Simulation summary

Q: What does r²SCAN+rVV10 give for Br12Pr7S [#148]?
A: The volume of the conventional unit cell (hexagonal axes) is 1930 Å³ and the number of formula units Z is 3.

Task: estimate the r2SCAN meta-GGA result for AlCo2Fe [#139].
Answer: volume of the conventional unit cell 90.59 Å³ and number of formula units Z 2

Task: estimate the rev-vdW-DF2 result for Au2Nb [#191].
Answer: conventional cell volume (Z = 1) 51.69 Å³

Q: What does r²SCAN+rVV10 give for PbSnS2 [P21/m]?
A: The volume of the unit cell (Z = 4) is 405.0 Å³.

Task: estimate the r2SCAN meta-GGA result for Fe2GeHf [#225].
Answer: unit-cell volume 209.4 Å³ and number of formula units Z 4

Task: estimate the GGA-PBEsol result for Ag2CdGeSe3Te [#8].
Answer: volume of the unit cell 431.3 Å³ and number of atoms in the cell 16

Q: What does DFT-LDA give for C2NbV [#166]?
A: The volume of the unit cell (hexagonal axes) is 117.8 Å³ and the number of atoms in the cell is 12.

Task: estimate the GGA-PBEsol result for Ti6SnSb [Pm-3].
Answer: unit-cell volume 137.7 Å³ and number of atoms in the cell 8

Q: What does r²SCAN+rVV10 give for CoGeHf [#129]?
A: The unit cell volume (Z = 2) is 90.23 Å³.

Task: estimate the vdW-DF-cx result for F4MgSr [#4].
Answer: unit cell volume 964.1 Å³ and number of atoms in the cell 72

Task: estimate the HISS result for Li3NaNpO5 [#8].
Answer: volume of the conventional unit cell (20 atoms) 210.8 Å³

Q: What does DFT-LDA give for CaInMg [#129]?
A: The unit cell volume is 157.5 Å³ and the number of formula units Z is 2.

Q: What does PET-OMAD-S (machine-learned potential) give for MgMoPd6 [#123]?
A: The cell volume (Z = 1) is 117.7 Å³ and the volume per atom is 14.71 Å³.

Q: What does SevenNet-l3i5 (machine-learned potential) give for MgPRh5 [#123]?
A: The volume of the unit cell (Z = 1) is 103.4 Å³.

Task: estimate the r²SCAN+U result for ilmenite-type MnO3Zn.
Answer: volume of the conventional unit cell (hexagonal axes, Z = 6) 293.1 Å³

Q: What does r2SCAN meta-GGA give for Bi3Sb2S [P-3m1]?
A: The cell volume is 178.7 Å³, the number of formula units Z is 1 and the volume per atom is 29.78 Å³.

Q: What does GFN1-xTB (tight binding) give for open-framework Si (Si24) [#63]?
A: The unit cell volume is 569.5 Å³ and the number of atoms in the cell is 24.

Q: What does r2SCAN meta-GGA give for B2Fe2W [#127]?
A: The unit cell volume (40 atoms) is 388.8 Å³.

Task: estimate the r2SCAN meta-GGA result for Ir2O6Sc [#162].
Answer: conventional cell volume 102.0 Å³ and number of atoms in the cell 9

Task: estimate the HSE06 hybrid DFT result for Ba2O6SeZn [#225].
Answer: unit-cell volume 505.0 Å³ and number of atoms in the cell 40

Q: What does DFT-LDA give for HfZrC2 [P4/mmm]?
A: The unit cell volume is 48.95 Å³, the number of formula units Z is 1 and the volume per atom is 12.24 Å³.

Q: What does GGA-PBEsol give for BiInMg [#62]?
A: The conventional cell volume is 332.0 Å³, the number of formula units Z is 4 and the volume per atom is 27.66 Å³.

Q: What does HSE06 hybrid DFT give for BBe2CuS4 [#82]?
A: The cell volume V (16 atoms) is 228.5 Å³ and the volume per atom is 14.28 Å³.

Task: estimate the r2SCAN meta-GGA result for MgN3SrTa [#63].
Answer: volume of the conventional unit cell 335.8 Å³ and number of atoms in the cell 24